Li5PCl2 (space group R-3m)
functional: r2SCAN meta-GGA
net magnetic moment: 0.00 μB/formula unit

SrLu2O4 (space group Pnma, no. 62)
functional: r2SCAN meta-GGA
net moment m per formula unit: 0.00 Bohr magnetons

BaSr2CaSnSeS4 (space group Pmn21, no. 31)
functional: r2SCAN+rVV10
magnetic moment per formula unit: 0.00 μB

Ta5WB4 (space group P4/m, no. 83)
functional: DFT (PBE)
net moment m per formula unit: 0.00 Bohr magnetons